{"formula": "LaPdP", "sg": "P63/mmc, hexagonal", "xc": "r2SCAN", "permittivity at 633 nm (ε1)": 8.8, "permittivity at 633 nm (ε2)": 20}
{"formula": "cubic Si (110) on tetragonal AlInP2 (100) [zincblende (110)], fit 3", "xc": "r2SCAN+rVV10", "work of separation [J/m²]": 2.52, "shortest distance across [Å]": 2.29, "interface dipole [eV]": 0.32}
{"formula": "Hf4RhGa3", "sg": "Pmm2, orthorhombic", "xc": "r2SCAN", "electrons per atom (filled shells, Ga 4p)": 2.5, "band centre from the Fermi level (filled shells, Ga 4p) [eV]": -2.78}
{"formula": "KBaAgGeTe4", "sg": "I222", "xc": "r2SCAN+rVV10", "density [g/cm³]": 5.61, "cohesive energy [eV/atom]": 3.37}
{"formula": "AuInTe2", "sg": "P1, triclinic", "xc": "rVV10", "volume [Å³ per atom]": 31.7}
{"formula": "KCu2NbS4", "sg": "Ama2", "case": "electrons", "xc": "HSE06+SOC", "Seebeck coefficient at 900 K (doping 1e+18 per cm³) [μV/K]": -780, "Seebeck coefficient at 900 K (doping 1e+19 per cm³) [μV/K]": -581, "Seebeck coefficient at 900 K (doping 1e+20 per cm³) [μV/K]": -382, "Seebeck coefficient at 900 K (doping 1e+21 per cm³) [μV/K]": -182}
{"formula": "Li2CdSnTe3Se", "sg": "Cm, monoclinic", "xc": "r2SCAN", "remark": "doubtful", "mean electron effective mass [electron masses]": 0.26}
{"formula": "MnGaSn", "sg": "I4/mmm, tetragonal", "xc": "r2SCAN", "resistivity times mean free path along worst axis [×10⁻¹⁶ Ω m²]": 14.5}